Simulation summary

[DFT (r2SCAN)] Pt6ZnGa8 in No. 148: resistivity times mean free path along worst axis = 21.7 ×10⁻¹⁶ Ω m²
[DFT (r2SCAN)] TiAg2 in P4/nmm: resistivity times mean free path along worst axis = 13.4 ×10⁻¹⁶ Ω m²
[DFT (r2SCAN)] ScPd6Ga in Cmmm: resistivity times mean free path along worst axis = 23.5 ×10⁻¹⁶ Ω m²
[DFT (r2SCAN)] Sr2IrPtAl4 in No. 38: resistivity times mean free path along worst axis = 29.8 ×10⁻¹⁶ Ω m²
[DFT (r2SCAN)] Sc6Ni2Si in No. 71: resistivity times mean free path along worst axis = 44.4 ×10⁻¹⁶ Ω m²
[DFT (r2SCAN)] Ni2AgZn3 in P4/mmm: resistivity times mean free path along worst axis = 10.7 ×10⁻¹⁶ Ω m²
[DFT (r2SCAN)] Co4Pt5 in I4/mmm: resistivity times mean free path along worst axis = 11.3 ×10⁻¹⁶ Ω m², spin polarisation of current = 58 %
[DFT (r2SCAN)] SrScGa4 in No. 191: resistivity times mean free path along worst axis = 106 ×10⁻¹⁶ Ω m²
[DFT (r2SCAN)] Ag9In2Ga in No. 123: resistivity times mean free path along worst axis = 10.3 ×10⁻¹⁶ Ω m²
[DFT (r2SCAN)] Cu2IrIn in No. 123: resistivity times mean free path along worst axis = 25.1 ×10⁻¹⁶ Ω m²
[DFT (r2SCAN)] Mg8Ni2Pd in No. 12: resistivity times mean free path along worst axis = 14.9 ×10⁻¹⁶ Ω m²
[DFT (r2SCAN)] Ca2Zn3InAl4 in No. 115: resistivity times mean free path along worst axis = 37.1 ×10⁻¹⁶ Ω m²
[DFT (r2SCAN)] La3Zn2Si3 in No. 63: resistivity times mean free path along worst axis = 35.8 ×10⁻¹⁶ Ω m²
[DFT (r2SCAN)] Ca2ScNi7P3 in No. 119: resistivity times mean free path along worst axis = 100 ×10⁻¹⁶ Ω m²
[DFT (r2SCAN)] Zr2Zn16In in R3m: resistivity times mean free path along worst axis = 22.6 ×10⁻¹⁶ Ω m²
[DFT (r2SCAN)] Sr3Co2Ga3 in No. 12: resistivity times mean free path along worst axis = 37.5 ×10⁻¹⁶ Ω m²
[DFT (r2SCAN)] CrP2 in No. 12: resistivity times mean free path along worst axis = 63.3 ×10⁻¹⁶ Ω m²
[r2SCAN+rVV10] K4Pu3ZrS8 in No. 166: resistivity times mean free path along worst axis = 298 ×10⁻¹⁶ Ω m², spin polarisation of current = 100 %